Q: What does DFT (r2SCAN) give for orthorhombic CaRuSn2 [Cmcm]?
A: The E above hull is 14 meV per atom, the cohesive energy is 4.16 eV atom⁻¹, the density of states at the Fermi level is 0.51 per eV per atom, the Sommerfeld constant without mass enhancement is 4.84 mJ/(mol K²), the crystallographic density Dx is 7.03 g/cm3 and the E_form (SOC) is -0.431 eV atom⁻¹.

Q: What does DFT (r2SCAN) give for orthorhombic Y12Cu5Sn [Immm]?
A: The E above hull is 17 meV per atom, the cohesive energy is 4.26 eV atom⁻¹, the density of states at the Fermi level is 0.72 per eV per atom, the Sommerfeld constant without mass enhancement is 30.4 mJ/(mol K²), the crystallographic density Dx is 5.34 g/cm3 and the E_form (SOC) is -0.246 eV atom⁻¹.

Q: What does DFT (r2SCAN) give for Mg5Ag6Sn [Cmmm]?
A: The E above hull is 16 meV per atom, the cohesive energy is 2.59 eV atom⁻¹, the density of states at the Fermi level is 0.22 per eV per atom, the Sommerfeld constant without mass enhancement is 6.2 mJ/(mol K²), the crystallographic density Dx is 6.67 g/cm3 and the E_form (SOC) is -0.168 eV atom⁻¹.

Task: estimate the DFT (r2SCAN) result for K2LiZnF6 [Fm-3m].
Answer: E above hull 0.0 meV per atom, cohesive energy 3.69 eV atom⁻¹, density of states at the Fermi level 0.43 per eV per atom, Sommerfeld constant without mass enhancement 10.2 mJ/(mol K²) and crystallographic density Dx 3.50 g/cm3

Q: What does r2SCAN+rVV10 give for Tl2Rh2USe6 [C2/m]?
A: The E above hull is 36 meV per atom, the cohesive energy is 4.27 eV atom⁻¹, the density of states at the Fermi level is 0.27 per eV per atom, the Sommerfeld constant without mass enhancement is 6.9 mJ/(mol K²), the crystallographic density Dx is 7.89 g/cm3 and the E_form (SOC) is -0.747 eV atom⁻¹.

Task: estimate the DFT (r2SCAN) result for LaMo2Ge2C [P4/mmm].
Answer: E above hull 11 meV per atom, cohesive energy 5.55 eV atom⁻¹, density of states at the Fermi level 0.47 per eV per atom, Sommerfeld constant without mass enhancement 6.72 mJ/(mol K²) and crystallographic density Dx 7.95 g/cm3

Q: What does DFT (r2SCAN) give for orthorhombic Y2AlSi2 [Immm]?
A: The E above hull is 0.0 meV per atom, the cohesive energy is 5.01 eV atom⁻¹, the density of states at the Fermi level is 0.46 per eV per atom, the Sommerfeld constant without mass enhancement is 5.45 mJ/(mol K²) and the crystallographic density Dx is 4.26 g/cm3.

Task: estimate the DFT (r2SCAN) result for orthorhombic Mg2Zn [Pnma].
Answer: E above hull 25 meV per atom, cohesive energy 1.69 eV atom⁻¹, density of states at the Fermi level 0.36 per eV per atom, Sommerfeld constant without mass enhancement 2.55 mJ/(mol K²) and crystallographic density Dx 3.30 g/cm3

Task: estimate the DFT (r2SCAN) result for monoclinic Cu3Au8Ga2 [P2/m].
Answer: E above hull 61 meV per atom, cohesive energy 3.48 eV atom⁻¹, density of states at the Fermi level 0.36 per eV per atom, Sommerfeld constant without mass enhancement 10.9 mJ/(mol K²), crystallographic density Dx 14.09 g/cm3 and E_form (SOC) -0.050 eV atom⁻¹

Task: estimate the DFT (r2SCAN) result for HoMg2Cu9 [P63/mmc].
Answer: E above hull 0.0 meV per atom, density of states at the Fermi level 0.38 per eV per atom, Sommerfeld constant without mass enhancement 10.7 mJ/(mol K²) and crystallographic density Dx 7.68 g/cm3

Q: What does DFT (r2SCAN) give for triclinic Pt5Ge [P-1]?
A: The E above hull is 75 meV per atom, the cohesive energy is 5.52 eV atom⁻¹, the density of states at the Fermi level is 0.78 per eV per atom, the Sommerfeld constant without mass enhancement is 10.98 mJ/(mol K²), the crystallographic density Dx is 18.82 g/cm3 and the E_form (SOC) is -0.112 eV atom⁻¹.

Task: estimate the DFT (r2SCAN) result for cubic Er4PdGa12 [Im-3m].
Answer: E above hull 0.0 meV per atom, density of states at the Fermi level 0.17 per eV per atom, Sommerfeld constant without mass enhancement 7.0 mJ/(mol K²) and crystallographic density Dx 8.68 g/cm3